ZrCs2Cl4Br2 in #12; DFT (PBEsol); lowest optical phonon at the zone centre (negative if imaginary): 33.20 cm⁻¹
FeIrPtGa in F-43m, on the lattice of FeIrNiGa; TM; net magnetic moment: 0.85 μB/atom
Co5Nb in #65; r2SCAN meta-GGA; plasma frequency: 3.84 eV; rms Fermi velocity: 3.37 ×10⁵ m/s; resistivity times mean free path: 13.1 ×10⁻¹⁶ Ω m²; lowest plasma frequency: 2.82 eV; highest plasma frequency: 4.46 eV; resistivity times mean free path along best axis: 10.1 ×10⁻¹⁶ Ω m²
TiP2O6F2 in #147, isolated sheet, layer number N = 1; r2SCAN+D3(BJ); cleavage energy: 0.23 J/m2
In2CaO4 in #227, H_i; r2SCAN, against HSE06's band edges; formation energy of interstitial H⁺ at the valence-band top, from H2 gas: -1.45 eV
Ge2Te3 in #162; r2SCAN meta-GGA; density of states within about 0.4 eV of the Fermi level: 0.357 states/eV per atom
TbNaO2 in #74; HSE06 hybrid DFT; largest spin moment on one atom: 5.889 μB
ZrMg6Y2 in #191; r2SCAN meta-GGA; formation energy: -0.01 eV/atom
AlZn3Mg4Sr2 in #115; r2SCAN meta-GGA; electrons per atom (filled shells, Zn 3d): 10; band centre from the Fermi level (filled shells, Zn 3d): -7.31 eV; electrons per atom (filled shells, Al 3p): 3.5; band centre from the Fermi level (filled shells, Al 3p): -1.83 eV
MoTi3N4 in #65; r2SCAN meta-GGA; density: 6.38 g/cm³; energy above competing phases: 64 meV/atom; cohesive energy: 6.38 eV/atom; states at Fermi level: 0.40 per eV per atom
K5RbP2 in #156, under biaxial strain of +1.5% in the (0001) plane; PET-OMat-S+D3(BJ) (machine-learned potential); lowest optical phonon at the zone centre (negative if imaginary): 50.70 cm⁻¹
Rb2NpO2Cl4 in C2/m; r2SCAN+U; net magnetic moment: 0.11 μB/atom
COS in #160; r2SCAN+rVV10 and r2SCAN; strongest infrared line: 2046 cm-1; strongest infrared line's intensity: 1488 km/mol; total infrared intensity: 1509 km/mol; highest polar longitudinal frequency: 2135 cm-1
NaLi2AsF6 in R3; r2SCAN meta-GGA; hole mass (in the ab plane): 13 m_e; hole mass (along c): 5.6 m_e
Fe3Ir in P63/mmc, 193Ir Mössbauer spectrum; r2SCAN meta-GGA; isomer shift against Ir metal (Ir): 1.24 mm/s
Au5Pd6Ti in #65; r2SCAN meta-GGA; mean Bader basin volume (Ti): 9.5 Å³; mean Bader basin volume (Pd): 15.6 Å³; mean Bader basin volume (Au): 17.6 Å³
Ag3Sc in #223; r2SCAN meta-GGA; unscreened plasma energy of free electrons: 2.59 eV; lowest plasmon: 10.11 eV; interband onset: 0.52 eV; plasmonic quality −ε1/ε2 at 633 nm: 0.40; sunlight absorbed by an opaque piece: 42 %; daylight through a 10 nm film: 25 %
Al2ZnO4 spinel, Zn_Al; r2SCAN with HSE06 band edges (remark: further charges may be stable); transition level above valence band (0/-1): 1.88 eV; transition level below conduction band (0/-1): 4.11 eV
FeAsTe in #14; r2SCAN meta-GGA; shear modulus: 99.1 GPa; Young's modulus: 232 GPa; Poisson ratio: 0.17; density: 7.98 g/cm³; hydrostatic bulk modulus: 117 GPa; universal anisotropy index: 0.25; vs expt.: density 7.98 g/cm³ (arsenopyrite type, 298 K, X-ray density)
Zn6Se2Te3S in #1; DFT (PBEsol); density: 5.466 g/cm³; mean distance to the nearest neighbour: 2.437 Å; lattice constant a: 7.100 Å; lattice constant b: 7.101 Å; lattice constant c: 7.109 Å; mean distance from Te to its 4 nearest neighbours: 2.606 Å
HfSiO4 in I41/amd, Al on Si's site; r2SCAN with HSE06 band edges (remark: further charges may be stable); zero phonon line (electron capture at charge 0): 6.09 eV; relaxation energy (electron capture at charge 0): 1.23 eV; mean phonon energy (electron capture at charge 0): 61 meV; lower bound on the Huang Rhys factor (electron capture at charge 0): 20.2; classical barrier to nonradiative capture (electron capture at charge 0): 4.79 eV; emission peak if radiative (electron capture at charge 0): 4.86 eV
Al5Ir6Mg in #71; r2SCAN meta-GGA; shear modulus: 141 GPa; Young's modulus: 352 GPa; Poisson ratio: 0.25; density: 13.4 g/cm³; hydrostatic bulk modulus: 237 GPa; universal anisotropy index: 0.00
Zr2Mg2C in #166; r2SCAN meta-GGA; quadrupole coupling size (Zr): 27.2 MHz; highest NQR line (Zr): 8.16 MHz; field gradient Vzz (C): 0.17 ×10²¹ V/m²; field gradient's asymmetry (C): 0.00
HP2-SiS2 in P21/c, Si vacancy, site 4e at 0.06 0.14 0.34, in the growth that favours it most; r2SCAN with HSE06 band edges; formation energy with Fermi level at valence band top (charge -4): 15.63 eV
FeVSb in #194; HSE06 hybrid DFT (remark: doubtful); volume: 15.9 Å³/atom
F-43m AlSb(110) on R-3m TlSbTe2(10-14); r2SCAN+rVV10; work of separation: 0.74 J/m²; shortest distance across: 2.67 Å; interface dipole: 0.41 eV
PBr5 in Pbcm; r2SCAN+rVV10; highest phonon frequency: 476 cm-1; highest longitudinal phonon frequency at gamma: 470 cm-1; mean phonon frequency: 152 cm-1; Debye temperature of the mean phonon frequency: 291 K; widest phonon gap: 219 cm-1; zero point energy: 28.2 meV/atom
WOCl4 in #79; r2SCAN+rVV10 and r2SCAN; largest longitudinal e: 1.53 C/m²; largest longitudinal d: 21.5 pC/N; largest shear d: 20.6 pC/N; size of hydrostatic d: 9.6 pC/N; largest longitudinal g: 264 mV m/N; largest thickness coupling k2: 38.9 %
ZnSnAsP in I212121, Li on Zn's site; HSE06 hybrid DFT; transition level above valence band (0/-1): 0.02 eV; transition level below conduction band (0/-1): 1.12 eV
Mn3BiO8 in #212; r2SCAN+U; quadrupole coupling size (Mn): 13.9 MHz; highest NQR line (Mn): 4.13 MHz
NiSc2P in #38; DFT (PBEsol) (remark: without LO-TO splitting); highest zone-center phonon frequency: 338 cm-1
spinel Co3Se4 in Fd-3m; r2SCAN meta-GGA; formation energy: -0.34 eV/atom; vs expt.: Co0.75Se (alloy, γ): formation enthalpy -71.4 kJ/mol, or -0.423 eV/atom (873 K result recalculated to 298 K with estimated heat capacity, isopiestic vapour pressure)